DFT results

| Compound | Symmetry | Case | Theory | Remark | Result |
|---|---|---|---|---|---|
| LaCuGa | P-6m2 | - | r2SCAN meta-GGA | - | energy of formation -0.49 eV per atom |
| AgPd6Se8 | No. 148 | - | r2SCAN meta-GGA | - | volume 20.9 Å³ per atom |
| Mg4ZnCdSe6 | No. 1 | - | PBEsol+D3 | - | hole mass (harmonic mean over directions) 0.383 m_e |
| delta-BiB3O6 | - | Si at the B position, site 4a at 0.07 0.67 0.55 | r²SCAN with HSE06 band edges | further charges may be stable | unpaired electrons (charge +1) 0.00; unpaired electrons (charge 0) 1 |